{"compound": "ordered InSe0.5S0.5", "space_group": "Pmn21, #31", "system": "two-dimensional structure, 1 layer", "method": "rVV10", "cleavage energy [J/m²]": 0.32}
{"compound": "CaO4Cl2", "space_group": "Ccce", "system": "sheet, 2 layers", "method": "PET-MAD-S 1.6+D3(BJ) (machine-learned potential)", "cleavage energy [J/m²]": 0.40}
{"compound": "ScSbSe2Te", "space_group": "Cm, #8", "system": "two-dimensional structure, 2 layers", "method": "HSE06+D3", "cleavage energy [J/m²]": 0.30}
{"compound": "hafnium triselenide", "space_group": "P21/m, #11", "system": "two-dimensional structure, 3 layers", "method": "rVV10", "cleavage energy [J/m²]": 0.41}
{"compound": "ordered In0.25Ga0.75Se", "space_group": "Cm, #8", "system": "two-dimensional structure, 2 layers", "method": "rVV10", "cleavage energy [J/m²]": 0.32}
{"compound": "HPbOI", "space_group": "C2/m, #12", "system": "two-dimensional structure, 3 layers", "method": "LDA", "cleavage energy [J/m²]": 0.48}
{"compound": "Ge2ZrF8", "space_group": "C2/m, #12", "system": "two-dimensional structure, 1 layer", "method": "rVV10", "cleavage energy [J/m²]": 0.28}
{"compound": "Sb4STe5", "space_group": "Cm", "system": "sheet, 3 layers", "method": "r2SCAN+D3(BJ)", "cleavage energy [J/m²]": 0.32}
{"compound": "ordered PtS1.5Se0.5", "space_group": "Cm, #8", "system": "two-dimensional structure, 1 layer", "method": "r2SCAN+D3(BJ)+SOC", "cleavage energy [J/m²]": 0.43}
{"compound": "Sb4S2SeTe3", "space_group": "Cm, #8", "system": "two-dimensional structure, 1 layer", "method": "rVV10", "cleavage energy [J/m²]": 0.46}
{"compound": "WMoS3Se", "space_group": "P2/m, #10", "system": "two-dimensional structure, 1 layer", "method": "rVV10", "cleavage energy [J/m²]": 0.46}
{"compound": "Li2PdBr6", "space_group": "P-31m, #162", "system": "two-dimensional structure, 4 layers", "method": "rVV10", "cleavage energy [J/m²]": 0.26}
{"compound": "MoReSe4", "space_group": "Pmmn, #59", "system": "two-dimensional structure, 1 layer", "method": "r2SCAN+D3(BJ)", "cleavage energy [J/m²]": 0.48}
{"compound": "TaWS4", "space_group": "Pmmn, #59", "system": "two-dimensional structure, 2 layers", "method": "r2SCAN+D3(BJ)", "cleavage energy [J/m²]": 0.50}
{"compound": "NbS3-I", "space_group": "P-1", "system": "sheet, 2 layers", "method": "HSE06+D3", "cleavage energy [J/m²]": 0.29}
{"compound": "BiGaSnTe", "space_group": "R3m, #160", "system": "two-dimensional structure, 1 layer", "method": "r2SCAN+D3(BJ)", "cleavage energy [J/m²]": 0.28}